DFT results

[DFT (r2SCAN)] Sn₂S₅ (C2/m, monoclinic): mean electron effective mass = 0.49 m_e
[DFT (r2SCAN)] La₃IrPd₂Sn₃ (P-62m, hexagonal): field gradient Vzz (La) = 6.98 ×10²¹ V/m², quadrupole coupling size (La) = 34.8 MHz, highest NQR line (La) = 7.43 MHz, field gradient Vzz (Pd) = 20.1 ×10²¹ V/m², field gradient's asymmetry (Pd) = 0.00
[hybrid DFT (HSE06)] Y₃AsO₆ (Cmc2₁, orthorhombic): calculated least direct gap = 4.31 eV, calculated band gap with spin-orbit coupling = 4.11 eV
[r²SCAN with spin–orbit coupling] Ag2PdF7 (C2/c): orbital moments (spins along [1 0 −0.35], Ag) = 0.017 μB, orbital moments (spins along [1 0 −0.35], Pd) = 0.002 μB, orbital moments (spins along b, Ag) = 0.076 μB, orbital moments (spins along b, Pd) = 0.002 μB
[r²SCAN with HSE06 band edges] SrCu2GeSe4 (Ama2), Al on Ge's site, in the growth that favours it most: formation energy with Fermi level in mid gap = 0.27 eV
[hybrid DFT (HSE06)] PbGe2SSe2 (P3m1): mean electron effective mass = 0.17 m_e
[DFT (r2SCAN)] Cu₂CdGeSe₃S (Cm, monoclinic): elastic constant (C46) = -0.4 GPa
[hybrid DFT (HSE06)] Zn₂SiO₅ (Imm2, orthorhombic), inner-shell 2p3/2 electrons of Zn atoms: binding energy from the valence band top = 1017.26 eV